- LaNi in Cmcm, (010) surface: the study of adsorption in BEEF-vdW (on RPBE's structures) spread of the adsorption energy of O over BEEF-vdW's ensemble 0.33 eV